NdCuIn in P-62m
functional: r²SCAN
states at the Fermi level per eV per atom of its element (Nd 5d): 0.90
states at the Fermi level per eV per atom of its element (Cu 3d): 0.086
states at the Fermi level per eV per atom of its element (In 5s): 0.023
states at the Fermi level per eV per atom of its element (In 5p): 0.51